Computed values

Q: What does HSE give for LuSc3O6 (Ia-3)?
A: The volume of the conventional unit cell (80 atoms) is 990.4 Å³.